First-principles data

With r²SCAN, we obtain for RuNiCa₂O₆(001) in C2/m (outermost layer a half layer of Ni, subsurface O, from the bulk band edges) a surface electron affinity of 4.28 eV.
With HSE06, we obtain for TiAg₂BaS₄(001) in I222 (outermost layer Ag, subsurface 2 S, from the bulk band edges) a surface electron affinity of 3.94 eV.
With HSE06, we obtain for the (001) surface of Na(H3PO4)(HSO4) in P21 (ending in O over Na, from the bulk band edges) a surface electron affinity of 0.91 eV.
Experiment gives ZnS (phase not stated) a surface electron affinity of 4 eV. Calculations on 2H-ZnS(213̄0) (outermost layer ZnS, subsurface ZnS, from the bulk band edges) with r²SCAN yield a surface electron affinity of 3.53 eV.
Calculations on the (110) surface of FeSi64 in P-43m (ending in 16 Si over FeSi16, from the bulk band edges) with r²SCAN yield a surface electron affinity of 4.56 eV.
Calculations on the (001) surface of BeCdGe2P4 in I-4 (ending in half a plane of P over BeGe, from the bulk band edges) with HSE06 yield a surface electron affinity of 4.22 eV.
With r²SCAN, we obtain for the (10-2) surface of In6S7 in P21/m (ending in In over 2 S, from the bulk band edges) a surface electron affinity of 4.59 eV.
With HSE06, we obtain for Al₄GaSb₅(010) in Imm2 (outermost layer AlSb, subsurface AlSb, AlSb and AlSb, from the bulk band edges) a surface electron affinity of 3.50 eV.
Calculations on the (001) surface of C10H12Br10S8 in P-1 (ending in H over H and C, from the bulk band edges) with HSE06 yield a surface electron affinity of 3.47 eV.
Calculations on BaSi₂O₄(OH)₂·2H₂O(010) in P2₁/c (outermost layer H (out of OH), subsurface O, H, O (out of OH) and H, from the bulk band edges) with r²SCAN yield a surface electron affinity of 1.07 eV.
Calculations on the (110) surface of Ir3Si7 in Im-3m (ending in Si over IrSi2, from the bulk band edges) with r²SCAN yield a surface electron affinity of 4.26 eV.
Calculations on AlInCu₂Se₃S(100) in P1 (outermost layer Se, subsurface In, Se and Al, from the bulk band edges) with HSE06 yield a surface electron affinity of 4.24 eV.
With HSE06, we obtain for the (1-10) surface of Sr(AsF6)F in P-1 (ending in F over F and F, from the bulk band edges) a surface electron affinity of 3.84 eV.
Calculations on Ag₂SrBaP₂(0001) in P3̄m1 (outermost layer a half layer of Sr, subsurface AgP, from the bulk band edges) with HSE06 (remark: The ionisation energy lies outside the usual range, so it may be wrong) yield a surface electron affinity of 0.48 eV.
Calculations on Hf₃Gd₄O₁₂(12̄0) in P1̄ (outermost layer O, subsurface O, O and O, from the bulk band edges) with r²SCAN yield a surface electron affinity of 1.56 eV.
With HSE06, we obtain for Ca₂SrBa₃Te₆(512) in C2/m (outermost layer BaSrTe2 (out of Ca2SrBa3Te6), subsurface Ba2SrCaTe4 (out of Ca2SrBa3Te6) and Ca2SrBa3Te6, from the bulk band edges) a surface electron affinity of 2.45 eV.